formula & space group & method & result \\
\hline
PbSi6C7 & R3m & r2SCAN+rVV10 & conventional cell volume (hexagonal axes) 474.3 Å³; number of formula units Z 3 \\
BaPt2Sn2 & P21/m & r2SCAN & conventional cell volume 242.9 Å³; number of formula units Z 2 \\
tantalum phosphide (TaP) & P-6m2 & PET-OMAD-S (machine-learned potential) & conventional cell volume (2 atoms) 30.90 Å³; volume per atom 15.45 Å³ \\
YCu2Sn & P63/mmc & r2SCAN & conventional cell volume 148.6 Å³; number of formula units Z 2 \\
Cd5S2Se2Te & Cm & PET-OMAD-S (machine-learned potential) & conventional cell volume 555.4 Å³; number of atoms in the cell 20 \\
Rh5As4P & Pnma & r2SCAN+rVV10 & conventional cell volume 607.6 Å³; number of formula units Z 4; volume per atom 15.19 Å³ \\
MoW & Amm2 & r2SCAN & conventional cell volume (16 atoms) 252.4 Å³; volume per atom 15.78 Å³ \\
Ag2SiTe3 & Cmc21 & PBEsol & conventional cell volume (Z = 4) 705.1 Å³ \\